DFT results

## aluminum
PW91 results
unit-cell volume: 66.27 Å³
number of atoms in the cell: 4

## C6F4S4 in P21/c
PET-MAD-S 1.6+D3(BJ) (machine-learned potential) results
unit-cell volume: 436.0 Å³
number of formula units Z: 2

## Ni2AuAg3 in P4/mmm, tetragonal
MACE-MPA-0 (machine-learned potential) results
volume of the conventional unit cell: 93.88 Å³
number of atoms in the cell: 6

## RuMo in P-6m2, hexagonal
r2SCAN results
cell volume: 29.13 Å³
number of formula units Z: 1

## WRu in Pmma, orthorhombic
vdW-DF2 results
volume of the conventional unit cell: 64.02 Å³
number of formula units Z: 2

## Nb11Os in Immm, orthorhombic
r2SCAN+SOC results
unit-cell volume (Z = 2): 421.5 Å³

## La3Rh2Ga9 in Immm, orthorhombic
r2SCAN results
unit-cell volume (Z = 2): 538.7 Å³

## NiPd5Sn8 in P1, triclinic
PBEsol results
volume of the conventional unit cell: 276.5 Å³
number of atoms in the cell: 14
volume per atom: 19.75 Å³

## NbMo3 in Immm, orthorhombic
PET-OMAD-S (machine-learned potential) results
cell volume: 126.5 Å³
number of formula units Z: 2

## LiBaIrH6 in F-43m, cubic
PET-MAD-S 1.6 (machine-learned potential) results
unit cell volume (Z = 4): 457.3 Å³
volume per atom: 12.70 Å³

## K3AuGe4 in Pmmn, orthorhombic
PET-OMAD-S (machine-learned potential) results
unit cell volume: 473.9 Å³
number of atoms in the cell: 16

## Li2BeF4 in Cmcm
r2SCAN results
volume of the conventional unit cell (28 atoms): 264.0 Å³